First-principles data

Q: What does DD-r²SCANH with spin-orbit coupling give for Sr3Be2O5 in P21/c?
A: The bandgap difference (lowest direct − fundamental, DD-r2SCANH) is 0.08 eV.

Q: What does DD-r²SCANH with spin-orbit coupling give for MgZn2N2 in P-3m1?
A: The bandgap difference (lowest direct − fundamental, DD-r2SCANH) is 0.00 eV.

Task: estimate the DD-r²SCANH with spin-orbit coupling result for matlockite (PbClF) in P4/nmm.
Answer: bandgap difference (lowest direct − fundamental, DD-r2SCANH) 0.06 eV

Q: What does DD-r²SCANH with spin-orbit coupling give for CsHSO4 in P1?
A: The bandgap difference (lowest direct − fundamental, DD-r2SCANH) is 0.18 eV.